Simulation summary

r2SCAN shifted to the HSE06 gap predicts that SrZrSi2O7 [P21/c] has a threshold energy for direct absorption of 1 per micrometer of 6.82 eV, a calculated offset of the absorption onset above the band gap of 0.09 eV, a threshold energy for direct absorption of 10 per micrometer of 7.01 eV, an optical absorption coefficient for vertical transitions at a wavelength of 589 nm of 0.00 per μm and a limiting efficiency of a 0.5-micrometre-thick solar cell based on the direct absorption spectrum of 0.0 %. r2SCAN shifted to the HSE06 gap predicts that potassium hexafluororuthenate(V) [R-3m] has a threshold energy for direct absorption of 1 per micrometer of 3.90 eV, a calculated offset of the absorption onset above the band gap of 0.00 eV, a threshold energy for direct absorption of 10 per micrometer of 3.93 eV, an optical absorption coefficient for vertical transitions at a wavelength of 589 nm of 0.00 per μm and a limiting efficiency of a 0.5-micrometre-thick solar cell based on the direct absorption spectrum of 0.1 %. r2SCAN+rVV10 shifted to the HSE06 gap predicts that C9H9N3O5 [P21] has a threshold energy for direct absorption of 1 per micrometer of 3.24 eV, a calculated offset of the absorption onset above the band gap of 0.02 eV, a threshold energy for direct absorption of 10 per micrometer of 3.30 eV, an optical absorption coefficient for vertical transitions at a wavelength of 589 nm of 0.00 per μm and a limiting efficiency of a 0.5-micrometre-thick solar cell based on the direct absorption spectrum of 2.6 %. r2SCAN+rVV10 shifted to the HSE06 gap gives C15H11NO3S [P-1] a threshold energy for direct absorption of 1 per micrometer of 3.26 eV, a calculated offset of the absorption onset above the band gap of 0.21 eV, a threshold energy for direct absorption of 10 per micrometer of 4.33 eV, an optical absorption coefficient for vertical transitions at a wavelength of 589 nm of 0.00 per μm and a limiting efficiency of a 0.5-micrometre-thick solar cell based on the direct absorption spectrum of 1.4 %. r2SCAN+rVV10 shifted to the HSE06 gap gives Sr2P2Se6 [P2_1/c] a threshold energy for direct absorption of 1 per micrometer of 3.35 eV, a calculated offset of the absorption onset above the band gap of 0.17 eV, a threshold energy for direct absorption of 10 per micrometer of 3.51 eV, an optical absorption coefficient for vertical transitions at a wavelength of 589 nm of 0.00 per μm and a limiting efficiency of a 0.5-micrometre-thick solar cell based on the direct absorption spectrum of 2.2 %. r2SCAN shifted to the HSE06 gap gives RbK2AgO2 [Pnnm] a threshold energy for direct absorption of 1 per micrometer of 3.53 eV, a calculated offset of the absorption onset above the band gap of 0.52 eV, a threshold energy for direct absorption of 10 per micrometer of 4.23 eV, an optical absorption coefficient for vertical transitions at a wavelength of 589 nm of 0.00 per μm and a limiting efficiency of a 0.5-micrometre-thick solar cell based on the direct absorption spectrum of 1.1 %. r2SCAN+rVV10 shifted to the HSE06 gap gives C13H15N2O5PS [P-1] a threshold energy for direct absorption of 1 per micrometer of 4.09 eV, a calculated offset of the absorption onset above the band gap of 0.15 eV, a threshold energy for direct absorption of 10 per micrometer of 4.16 eV, an optical absorption coefficient for vertical transitions at a wavelength of 589 nm of 0.00 per μm and a limiting efficiency of a 0.5-micrometre-thick solar cell based on the direct absorption spectrum of 0.0 %. r2SCAN shifted to the HSE06 gap predicts that KLi2SiF8 [P-1] has a threshold energy for direct absorption of 1 per micrometer of 4.47 eV, a calculated offset of the absorption onset above the band gap of 0.17 eV, a threshold energy for direct absorption of 10 per micrometer of 5.38 eV, an optical absorption coefficient for vertical transitions at a wavelength of 589 nm of 0.00 per μm and a limiting efficiency of a 0.5-micrometre-thick solar cell based on the direct absorption spectrum of 0.0 %. r2SCAN shifted to the HSE06 gap gives CsLiHfF6 [P-31c] a threshold energy for direct absorption of 1 per micrometer of 9.44 eV, a calculated offset of the absorption onset above the band gap of 0.33 eV, a threshold energy for direct absorption of 10 per micrometer of 9.84 eV, an optical absorption coefficient for vertical transitions at a wavelength of 589 nm of 0.00 per μm and a limiting efficiency of a 0.5-micrometre-thick solar cell based on the direct absorption spectrum of 0.0 %. r2SCAN+rVV10 shifted to the HSE06 gap predicts that C22H44N2O4 [P-1] has a threshold energy for direct absorption of 1 per micrometer of 7.11 eV, a calculated offset of the absorption onset above the band gap of 0.28 eV, a threshold energy for direct absorption of 10 per micrometer of 7.19 eV, an optical absorption coefficient for vertical transitions at a wavelength of 589 nm of 0.00 per μm and a limiting efficiency of a 0.5-micrometre-thick solar cell based on the direct absorption spectrum of 0.0 %. r2SCAN+rVV10 shifted to the HSE06 gap gives Li2Pb3Cl8 [C2/m] a threshold energy for direct absorption of 1 per micrometer of 4.65 eV, a calculated offset of the absorption onset above the band gap of 0.32 eV, a threshold energy for direct absorption of 10 per micrometer of 5.11 eV, an optical absorption coefficient for vertical transitions at a wavelength of 589 nm of 0.00 per μm and a limiting efficiency of a 0.5-micrometre-thick solar cell based on the direct absorption spectrum of 0.0 %. r2SCAN+rVV10 shifted to the HSE06 gap predicts that RbAgZnCl4 [P2_1/m] has a threshold energy for direct absorption of 1 per micrometer of 5.06 eV, a calculated offset of the absorption onset above the band gap of 0.50 eV, a threshold energy for direct absorption of 10 per micrometer of 6.24 eV, an optical absorption coefficient for vertical transitions at a wavelength of 589 nm of 0.00 per μm and a limiting efficiency of a 0.5-micrometre-thick solar cell based on the direct absorption spectrum of 0.0 %. r2SCAN shifted to the HSE06 gap gives strontium hexafluorotitanate [R-3] a threshold energy for direct absorption of 1 per micrometer of 7.32 eV, a calculated offset of the absorption onset above the band gap of 0.08 eV, a threshold energy for direct absorption of 10 per micrometer of 7.64 eV, an optical absorption coefficient for vertical transitions at a wavelength of 589 nm of 0.00 per μm and a limiting efficiency of a 0.5-micrometre-thick solar cell based on the direct absorption spectrum of 0.0 %. r2SCAN+rVV10 shifted to the HSE06 gap predicts that C10H8Br2Cl2CuN2 [P2_1/c] has a threshold energy for direct absorption of 1 per micrometer of 3.44 eV, a calculated offset of the absorption onset above the band gap of 0.01 eV, a threshold energy for direct absorption of 10 per micrometer of 5.17 eV, an optical absorption coefficient for vertical transitions at a wavelength of 589 nm of 0.00 per μm and a limiting efficiency of a 0.5-micrometre-thick solar cell based on the direct absorption spectrum of 0.5 %. r2SCAN+U+rVV10 shifted to the HSE06 gap predicts that LiTlMnI4 [I-4] has a threshold energy for direct absorption of 1 per micrometer of 4.00 eV, a calculated offset of the absorption onset above the band gap of 0.18 eV, a threshold energy for direct absorption of 10 per micrometer of 4.39 eV, an optical absorption coefficient for vertical transitions at a wavelength of 589 nm of 0.00 per μm and a limiting efficiency of a 0.5-micrometre-thick solar cell based on the direct absorption spectrum of 0.1 %. r2SCAN shifted to the HSE06 gap predicts that BaSrPdF6 [Aea2] has a threshold energy for direct absorption of 1 per micrometer of 4.39 eV, a calculated offset of the absorption onset above the band gap of 0.38 eV, a threshold energy for direct absorption of 10 per micrometer of 6.96 eV, an optical absorption coefficient for vertical transitions at a wavelength of 589 nm of 0.00 per μm and a limiting efficiency of a 0.5-micrometre-thick solar cell based on the direct absorption spectrum of 0.0 %. r2SCAN+U shifted to the HSE06 gap gives CaCoP4O12 [C2/c] a threshold energy for direct absorption of 1 per micrometer of 5.71 eV, a calculated offset of the absorption onset above the band gap of 0.69 eV, a threshold energy for direct absorption of 10 per micrometer of 8.81 eV, an optical absorption coefficient for vertical transitions at a wavelength of 589 nm of 0.00 per μm and a limiting efficiency of a 0.5-micrometre-thick solar cell based on the direct absorption spectrum of 0.0 %. r2SCAN+rVV10 shifted to the HSE06 gap predicts that Sr2OSe [P2_1/c] has a threshold energy for direct absorption of 1 per micrometer of 4.25 eV, a calculated offset of the absorption onset above the band gap of 0.08 eV, a threshold energy for direct absorption of 10 per micrometer of 4.56 eV, an optical absorption coefficient for vertical transitions at a wavelength of 589 nm of 0.00 per μm and a limiting efficiency of a 0.5-micrometre-thick solar cell based on the direct absorption spectrum of 0.0 %. r2SCAN+rVV10 shifted to the HSE06 gap gives YAtCl2 [C2/m] a threshold energy for direct absorption of 1 per micrometer of 4.14 eV, a calculated offset of the absorption onset above the band gap of 0.29 eV, a threshold energy for direct absorption of 10 per micrometer of 4.25 eV, an optical absorption coefficient for vertical transitions at a wavelength of 589 nm of 0.00 per μm and a limiting efficiency of a 0.5-micrometre-thick solar cell based on the direct absorption spectrum of 0.0 %. r2SCAN+rVV10 shifted to the HSE06 gap gives PbCl2-type barium iodide a threshold energy for direct absorption of 1 per micrometer of 4.82 eV, a calculated offset of the absorption onset above the band gap of 0.63 eV, a threshold energy for direct absorption of 10 per micrometer of 5.16 eV, an optical absorption coefficient for vertical transitions at a wavelength of 589 nm of 0.00 per μm and a limiting efficiency of a 0.5-micrometre-thick solar cell based on the direct absorption spectrum of 0.0 %. r2SCAN shifted to the HSE06 gap predicts that ordered Rb1.5Li0.5CeO3 [C2/m] has a threshold energy for direct absorption of 1 per micrometer of 4.48 eV, a calculated offset of the absorption onset above the band gap of 0.22 eV, a threshold energy for direct absorption of 10 per micrometer of 4.66 eV, an optical absorption coefficient for vertical transitions at a wavelength of 589 nm of 0.00 per μm and a limiting efficiency of a 0.5-micrometre-thick solar cell based on the direct absorption spectrum of 0.0 %. r2SCAN+rVV10 shifted to the HSE06 gap gives TlPbBr3 [R3c] a threshold energy for direct absorption of 1 per micrometer of 3.38 eV, a calculated offset of the absorption onset above the band gap of 0.04 eV, a threshold energy for direct absorption of 10 per micrometer of 3.71 eV, an optical absorption coefficient for vertical transitions at a wavelength of 589 nm of 0.00 per μm and a limiting efficiency of a 0.5-micrometre-thick solar cell based on the direct absorption spectrum of 1.7 %. r2SCAN+rVV10 shifted to the HSE06 gap gives C6H16CoN10O8 [P-1] a threshold energy for direct absorption of 1 per micrometer of 6.67 eV, a calculated offset of the absorption onset above the band gap of 1.75 eV, a threshold energy for direct absorption of 10 per micrometer of 7.31 eV, an optical absorption coefficient for vertical transitions at a wavelength of 589 nm of 0.00 per μm and a limiting efficiency of a 0.5-micrometre-thick solar cell based on the direct absorption spectrum of 0.0 %. r2SCAN shifted to the HSE06 gap predicts that CsB7O10(OH)2 [C2/c] has a threshold energy for direct absorption of 1 per micrometer of 8.11 eV, a calculated offset of the absorption onset above the band gap of 0.41 eV, a threshold energy for direct absorption of 10 per micrometer of 8.41 eV, an optical absorption coefficient for vertical transitions at a wavelength of 589 nm of 0.00 per μm and a limiting efficiency of a 0.5-micrometre-thick solar cell based on the direct absorption spectrum of 0.0 %. r2SCAN+rVV10 shifted to the HSE06 gap predicts that C8H16Br2CuN8O2 [P21/c] has a threshold energy for direct absorption of 1 per micrometer of 3.17 eV, a calculated offset of the absorption onset above the band gap of 0.19 eV, a threshold energy for direct absorption of 10 per micrometer of 4.29 eV, an optical absorption coefficient for vertical transitions at a wavelength of 589 nm of 0.00 per μm and a limiting efficiency of a 0.5-micrometre-thick solar cell based on the direct absorption spectrum of 2.3 %. r2SCAN+U shifted to the HSE06 gap predicts that HgMn3O7 [R-3] has a threshold energy for direct absorption of 1 per micrometer of 3.07 eV, a calculated offset of the absorption onset above the band gap of 0.15 eV, a threshold energy for direct absorption of 10 per micrometer of 3.70 eV, an optical absorption coefficient for vertical transitions at a wavelength of 589 nm of 0.00 per μm and a limiting efficiency of a 0.5-micrometre-thick solar cell based on the direct absorption spectrum of 4.2 %. r2SCAN shifted to the HSE06 gap gives Ag2AlF5 [Immm] a threshold energy for direct absorption of 1 per micrometer of 4.40 eV, a calculated offset of the absorption onset above the band gap of 0.86 eV, a threshold energy for direct absorption of 10 per micrometer of 5.44 eV, an optical absorption coefficient for vertical transitions at a wavelength of 589 nm of 0.00 per μm and a limiting efficiency of a 0.5-micrometre-thick solar cell based on the direct absorption spectrum of 0.1 %. r2SCAN+rVV10 shifted to the HSE06 gap predicts that TlLaSnBr6 [P-31c] has a threshold energy for direct absorption of 1 per micrometer of 4.05 eV, a threshold energy for direct absorption of 10 per micrometer of 4.27 eV and an optical absorption coefficient for vertical transitions at a wavelength of 589 nm of 0.00 per μm. r2SCAN shifted to the HSE06 gap predicts that CuCm2(SO4)2(TeO3)2 [P-1] has a threshold energy for direct absorption of 1 per micrometer of 4.59 eV, a calculated offset of the absorption onset above the band gap of 0.23 eV, a threshold energy for direct absorption of 10 per micrometer of 6.54 eV, an optical absorption coefficient for vertical transitions at a wavelength of 589 nm of 0.00 per μm and a limiting efficiency of a 0.5-micrometre-thick solar cell based on the direct absorption spectrum of 0.0 %. r2SCAN+rVV10 shifted to the HSE06 gap gives C8H14K2O12 [P2_1/c] a threshold energy for direct absorption of 1 per micrometer of 6.34 eV, a calculated offset of the absorption onset above the band gap of 0.19 eV, a threshold energy for direct absorption of 10 per micrometer of 7.02 eV, an optical absorption coefficient for vertical transitions at a wavelength of 589 nm of 0.00 per μm and a limiting efficiency of a 0.5-micrometre-thick solar cell based on the direct absorption spectrum of 0.0 %. r2SCAN+U shifted to the HSE06 gap gives TiGeVO6 [P4_2nm] a threshold energy for direct absorption of 1 per micrometer of 3.19 eV, a calculated offset of the absorption onset above the band gap of 0.15 eV, a threshold energy for direct absorption of 10 per micrometer of 4.13 eV, an optical absorption coefficient for vertical transitions at a wavelength of 589 nm of 0.00 per μm and a limiting efficiency of a 0.5-micrometre-thick solar cell based on the direct absorption spectrum of 2.3 %. r2SCAN+U shifted to the HSE06 gap gives CaCrP2O7 [P-1] a threshold energy for direct absorption of 1 per micrometer of 4.32 eV, a calculated offset of the absorption onset above the band gap of 0.20 eV, a threshold energy for direct absorption of 10 per micrometer of 7.25 eV, an optical absorption coefficient for vertical transitions at a wavelength of 589 nm of 0.00 per μm and a limiting efficiency of a 0.5-micrometre-thick solar cell based on the direct absorption spectrum of 0.0 %.